Calculated properties

Compound, Symmetry, Case, Functional, Result
tetragonal In1 Zn3 Zr12, #123, -, DFT-r2SCAN, "ε″ (interband, 0.5 eV) 66; ε″ (interband, 0.75 eV) 62; ε″ (interband, 1 eV) 52; ε″ (interband, 1.25 eV) 44; ε″ (interband, 1.5 eV) 35; ε″ (interband, 2 eV) 23"
tetragonal Ag2 Hg1 S4 Si1, #121, "point defect N_S, under the most favorable growth conditions for the defect", r2SCAN with HSE06 band edges, midgap formation energy 2.87 eV